Simulation summary

HSE06 hybrid DFT run on LuRu (Pm-3m) finished: unit cell volume (2 atoms) = 36.79 Å³
r2SCAN meta-GGA run on rhombohedral CaCN2 (R-3m) finished: unit cell volume (hexagonal axes) = 173.8 Å³, number of atoms in the cell = 12, volume per atom = 14.48 Å³
HSE06 hybrid DFT run on tetragonal CuMg2GaS4 (I-42m) finished: unit cell volume = 333.3 Å³, number of atoms in the cell = 16
DFT (PBE) run on Na2AuSb (Cmcm) finished: unit cell volume = 422.9 Å³, number of atoms in the cell = 16
BEEF-vdW run on tetragonal TiSnO4 (I41/amd) finished: unit cell volume (24 atoms) = 303.3 Å³, volume per atom = 12.64 Å³
r2SCAN meta-GGA run on tetragonal MgCdZn2Te4 (I-4) finished: unit cell volume = 504.6 Å³, number of formula units Z = 2
r2SCAN meta-GGA run on tetragonal NaYNiGa3 (I-4m2) finished: unit cell volume (24 atoms) = 482.9 Å³
PET-OMat-S (machine-learned potential) run on orthorhombic ReSnS2Te2 (Imm2) finished: unit cell volume (Z = 4) = 686.6 Å³, volume per atom = 28.61 Å³
r²SCAN+rVV10 run on Sr4SiBi4 (P-43n) finished: unit cell volume = 2594 Å³, number of atoms in the cell = 72
r2SCAN meta-GGA run on HgZn5Te6 (Pm) finished: unit cell volume = 355.6 Å³, number of formula units Z = 1
DFT (PBEsol) run on trigonal Rb2CuBiCl6 (P-3m1) finished: unit cell volume = 279.0 Å³, number of atoms in the cell = 10, volume per atom = 27.90 Å³
r²SCAN+rVV10 run on In2(N2H6)F8·2H2O (P-1) finished: unit cell volume (24 atoms) = 220.6 Å³, volume per atom = 9.190 Å³
HSE06 hybrid DFT run on rhombohedral SrCaBr2 (R-3m) finished: unit cell volume (hexagonal axes) = 529.2 Å³, number of atoms in the cell = 12, volume per atom = 44.10 Å³
PBE+D3(BJ) run on hexagonal HfMoS4 (P-6m2) finished: unit cell volume = 115.1 Å³, number of atoms in the cell = 6, volume per atom = 19.18 Å³
DFT (PBE) run on orthorhombic K2MnPI (Ima2) (remark: not the ground state) finished: unit cell volume (Z = 4) = 689.7 Å³
r2SCAN meta-GGA run on rhombohedral Pb4HgS5 (R-3m) finished: unit cell volume (hexagonal axes) = 763.2 Å³, number of formula units Z = 3, volume per atom = 25.44 Å³